* Tl2BiSbTe4 in P2/m: HSE06 calculated lowest direct bandgap 0.46 eV
* Ca2SnS4 in Pnma: HSE06 calculated lowest direct bandgap 3.44 eV